First-principles data

trigonal Ag2SrBaP2 (space group P-3m1) was studied in r²SCAN+rVV10, where its unit cell volume equals 145.7 Å³ and its number of formula units Z equals 1. Within HSE06, Ra2AcSbO6 (space group P63mc) is found to have a unit cell volume of 381.8 Å³, a number of atoms in the cell of 20 and a volume per atom of 19.09 Å³. Within r²SCAN+D3(BJ)-ATM, monoclinic Zn4Li4As3P (space group Cm) is found to have a unit cell volume of 381.3 Å³ and a number of formula units Z of 2. rhombohedral Pt5NiAl9 (space group R3) was studied in PBEsol, where its cell volume (hexagonal axes) equals 698.2 Å³ and its number of atoms in the cell equals 45. monoclinic Nb3Ta3C2N4 (space group Cm) was studied in r2SCAN, where its unit-cell volume (24 atoms) equals 258.6 Å³ and its volume per atom equals 10.77 Å³. trigonal CdHgMg2Se4 (space group P31m) was studied in r2SCAN, where its cell volume (24 atoms) equals 665.5 Å³ and its volume per atom equals 27.73 Å³. rhombohedral Zr2Hf2C3O (space group R-3m) was studied in PBEsol, where its cell volume (hexagonal axes, 24 atoms) equals 295.4 Å³. rhombohedral CaRbCl3 (space group R-3c) was studied in r²SCAN+rVV10, where its volume of the unit cell (hexagonal axes, 30 atoms) equals 889.8 Å³. Within BEEF-vdW, Al8N5P3 (space group P3m1) is found to have a unit-cell volume of 223.0 Å³ and a number of formula units Z of 1. hexagonal InAg4Gd (space group P6_3mc) was studied in r2SCAN, where its cell volume equals 242.6 Å³ and its number of atoms in the cell equals 12. hexagonal SnGaRh6Ca2Ge2 (space group P-6m2) was studied in rev-vdW-DF2, where its cell volume equals 214.9 Å³, its number of atoms in the cell equals 12 and its volume per atom equals 17.91 Å³. CuPtAgAl (space group F-43m) was studied in LAK, where its volume of the conventional unit cell equals 246.5 Å³ and its number of atoms in the cell equals 16. Within PBEsol, ZrRuIrAl (space group Imm2) is found to have a unit-cell volume (8 atoms) of 122.1 Å³. Within LDA, BeSe (space group P4/nmm) is found to have a cell volume V (4 atoms) of 70.37 Å³. chalcopyrite CuBS2 was studied in MACE-MPA-0 (machine-learned potential), where its cell volume (16 atoms) equals 228.9 Å³ and its volume per atom equals 14.31 Å³. orthorhombic Ac2Se3 (space group Pnma) was studied in r2SCAN, where its cell volume (Z = 4) equals 626.0 Å³. triclinic Pr2B4O8ICl (space group P1) was studied in r²SCAN+rVV10, where its unit cell volume equals 457.0 Å³ and its number of formula units Z equals 2. Within LDA, orthorhombic AlAg (space group Cmmm) is found to have a volume of the conventional unit cell of 63.87 Å³ and a number of formula units Z of 2. rhombohedral TaAuF6 (space group R-3) was studied in r2SCAN, where its unit-cell volume (hexagonal axes) equals 384.6 Å³ and its number of atoms in the cell equals 24. orthorhombic ZnCd3Te2S2 (space group Cmm2) was studied in r2SCAN, where its cell volume equals 450.9 Å³ and its number of formula units Z equals 2. Mg2CuZnO4 (space group Pmmm) was studied in MACE-MPA-0 (machine-learned potential), where its unit cell volume (Z = 1) equals 78.32 Å³. Ca3SiO (space group Pnma) was studied in PET-OMat-S (machine-learned potential), where its unit-cell volume (20 atoms) equals 423.1 Å³. monoclinic Ga3AgPtPd3La2 (space group Cm) was studied in r2SCAN (remark: doubtful: it relaxed to a cell whose proportions differ from the given one's by over 8%), where its unit cell volume equals 797.0 Å³ and its number of atoms in the cell equals 40. Within PBE, cubic PtK2Br6 (space group Fm-3m) is found to have a unit cell volume of 1181 Å³ and a number of atoms in the cell of 36.